Calculated properties

Within r²SCAN, Ti5Ge3N (P63/mcm) is found to have a phonon energy below which half of the resistivity at 77 K lies of 18 meV.
Within PBEsol + spin-orbit coupling, ZrOs (Pm-3m) is found to have a phonon energy below which half of the resistivity at 77 K lies of 18 meV.
Within r²SCAN, the lanthanum magnesium oxide La3MgO (Pm-3m, No. 221) is found to have a phonon energy below which half of the resistivity at 77 K lies of 10 meV.
ZrTe4 (P4/mcc) was studied in r²SCAN, where its phonon energy below which half of the resistivity at 77 K lies equals 8.7 meV.
Nb5Ni4P4 (I4/m) was studied in r²SCAN, where its phonon energy below which half of the resistivity at 77 K lies equals 20 meV.
Within PBEsol + spin-orbit coupling, TiTe2 (R-3m) is found to have a phonon energy below which half of the resistivity at 77 K lies of 13 meV.
Within r²SCAN, the ruthenium boride RuB2 (Pmmn, No. 59) is found to have a phonon energy below which half of the resistivity at 77 K lies of 21 meV.
Within r²SCAN, Sr2PdAuAs2 (P-6m2) is found to have a phonon energy below which half of the resistivity at 77 K lies of 9.7 meV.
Ru3Al2B2 (Cmmm) was studied in r²SCAN, where its phonon energy below which half of the resistivity at 77 K lies equals 13 meV.
Within PBEsol + spin-orbit coupling, PtTe2 (P-3m1) is found to have a phonon energy below which half of the resistivity at 77 K lies of 13 meV.
Ca2Cu intermetallic (Pnma, No. 62) was studied in r²SCAN, where its phonon energy below which half of the resistivity at 77 K lies equals 10 meV.
Within r²SCAN, Pt2CuIn intermetallic (P4/mmm, No. 123) is found to have a phonon energy below which half of the resistivity at 77 K lies of 10 meV.
Within r²SCAN, A15 Mo3Ge (Pm-3n, No. 223) is found to have a phonon energy below which half of the resistivity at 77 K lies of 21 meV.
CaAuAl intermetallic (Pnma, No. 62) was studied in r²SCAN, where its phonon energy below which half of the resistivity at 77 K lies equals 8.8 meV.
Dy2Pd2In (P4/mbm) was studied in r²SCAN, where its phonon energy below which half of the resistivity at 77 K lies equals 9.4 meV.
the vanadium carbide V2C (Pbcn, No. 60) was studied in r²SCAN, where its phonon energy below which half of the resistivity at 77 K lies equals 22 meV.